With DFT (r2SCAN), we obtain for LiBO<sub>2</sub> [Pca2<sub>1</sub>] (remark: with a line 97% as strong at 829 cm⁻¹) a strongest IR peak position (770–1250 cm⁻¹) of 866 cm⁻¹.